Computed values

[r2SCAN+rVV10] monoclinic K2CaZrSe4 (P2/m, #10): rms vibrational amplitude of Zr in the a direction at 298 K = 0.092 Å, r.m.s. amplitude of vibration of zirconium parallel to the b axis at 298 K = 0.096 Å, √⟨u_c²⟩ of Zr at 298 K = 0.097 Å, rms vibrational amplitude of Se in the a direction at 298 K = 0.094 Å, r.m.s. amplitude of vibration of selenium parallel to the b axis at 298 K = 0.094 Å, √⟨u_c²⟩ of Se at 298 K = 0.094 Å
[PBEsol] AgRbBi2S4 (C2): frequency of the lowest Γ-point optical mode (negative values denote imaginary frequencies) = -47.11 cm⁻¹
[r²SCAN] tetragonal PdAu6Ga (I4/mmm, #139): V/N = 16.9 Å3/atom
[r²SCAN] rhombohedral Ca2Mg7 (R-3m, #166): plasma frequency = 4.16 eV, Fermi velocity v_F (rms) = 5.83 ×10⁵ m/s, bulk resistivity × electron mean free path = 18.3 ×10⁻¹⁶ Ω m², lowest Drude plasma frequency = 3.91 eV, maximum plasma energy ħω_p = 4.28 eV, ρλ along the most favorable axis = 17.7 ×10⁻¹⁶ Ω m²
[r2SCAN with HSE06 band edges] ferroselite (iron diselenide), As_{Se}, under the most favorable growth conditions for the defect (remark: further charges may be stable): defect formation energy at the valence band maximum (q = 0) = 0.84 eV, defect formation energy at the valence band maximum (q = -1) = 1.48 eV
[r2SCAN+rVV10] hexagonal W2TiMoTe8 (P-6m2, #187), +1.5% strain applied along the [11-20] axis: frequency of the lowest Γ-point optical mode (negative values denote imaginary frequencies) = 13.80 cm⁻¹
[r2SCAN+rVV10 with HSE06 band edges] MgAu (110)/WSe2 (0001) Schottky contact (remark: this method failed a lab check: a barrier's change between two metals on one substrate): Schottky barrier Φ_n = 0.407 eV, Schottky barrier Φ_p = 1.01 eV
[r²SCAN] Ag3CuAl3 (I4mm): DOS within ~0.4 eV of E_F = 0.258 states/eV per atom
[r2SCAN+U] monoclinic YbMn2SbO6 (P21/c, #14): d_NN(Sb–O) = 1.97 Å, d_NN(Mn–O) = 2.11 Å, d_NN(Yb–O) = 2.17 Å
[r²SCAN] orthorhombic YNiC2 (Amm2, #38): nearest-neighbour spacing d(C–C) = 1.37 Å, d_NN(Ni–C) = 1.93 Å, d_NN(Y–C) = 2.64 Å
[LDA] trigonal In2B4N5P (P3m1, #156) (remark: doubtful): DOS within ~0.4 eV of E_F = 0.241 states/eV per atom
[r2SCAN+rVV10] PtC (P-1): density = 14.39 g/cm3, energy relative to competing phases = 68 meV atom⁻¹, atomisation energy per atom = 6.85 eV/atom, electronic density of states at the Fermi level N(E_F) = 0.85 per eV per atom
[an estimate of Ce³⁺'s light (r2SCAN+U ΔSCF and a learned potential's force constants, scaled to measurement)] cubic Cs2NaYH6 (Fm-3m, #225): predicted energy of the 5d–4f luminescence of Ce³⁺ = 2.03 eV
[r²SCAN] TlIn5S6 (P21/m): heat of formation = -0.71 eV/atom
[r²SCAN] trigonal Ca3Au2As (P-3m1, #164): interband part of Im ε(ω) at a photon energy of 3 eV = 7.4, interband part of Im ε(ω) at a photon energy of 5 eV = 5.2
[HSE06 with spin–orbit coupling] tetragonal ordered Mg0.2Hg0.8Te (I-4m2, #119): thermoelectric power of the undoped crystal at 300 K = -309 μV K⁻¹, thermoelectric power of the undoped crystal at 600 K = -165 μV K⁻¹, thermoelectric power of the undoped crystal at 900 K = -125 μV K⁻¹